DFT results

## C3Ga2V5 [R-3m]
isotropic Eliashberg theory in r2SCAN results
isotropic Eliashberg T_c (r2SCAN, SOC-corrected where applicable): 0.0 K

## Cu2H2Pt3Zn [P4/mmm], spin-orbit: if heavy
Eliashberg theory (on r2SCAN's linear response, with PBEsol's spin-orbit correction) results
isotropic Eliashberg T_c (r2SCAN, SOC-corrected where applicable): 2.1 K
anisotropic Migdal–Eliashberg critical temperature T_c (r²SCAN, SOC-corrected where applicable): 8.0 K
r2SCAN electron-phonon coupling constant λ including any spin-orbit correction: 0.52
ω_log (r2SCAN, with any SOC correction): 27.6 meV
Sommerfeld coefficient γ (r2SCAN, SOC-corrected where applicable): 7.00 mJ/(mol K²)
defect-free London length λ_L calculated with r2SCAN, including the spin-orbit correction if any: 40 nm